DFT results

Co3PdNi2 [P-6m2] by PET-OMat-S (machine-learned potential) → unit cell volume 70.31 Å³, number of atoms in the cell 6, volume per atom 11.72 Å³
YCoIn₅ [P4/mmm, #123] by BLYP → unit cell volume 170.7 Å³, number of formula units Z 1
InAl₂Bi₃ [P3m1, #156] by revPBE+D3 → unit cell volume (6 atoms) 208.9 Å³
cubic K₃Sb [Fm3̄m, #225] by PBEsol → unit cell volume (16 atoms) 592.2 Å³
Mo₂SiGe₃ [Cm, #8] by BEEF-vdW → unit cell volume 179.4 Å³, number of formula units Z 2
LuPrSn₆ [P4/mmm, #123] by PBE → unit cell volume 210.5 Å³, number of formula units Z 1, volume per atom 26.31 Å³
TaPd₅Al [P4/mmm, #123] by r2SCAN → unit cell volume 108.6 Å³, number of atoms in the cell 7
Zn₈S₅Se₃ [P3m1, #156] by PET-OMat-S (machine-learned potential) → unit cell volume 343.3 Å³, number of formula units Z 1